According to DFT (r2SCAN), wolframite-type NiMoO4 (P2/c) (-2% biaxial strain in the (010) plane) (remark: not the ground state) has a mean atomic volume of 10.3 Å³/atom.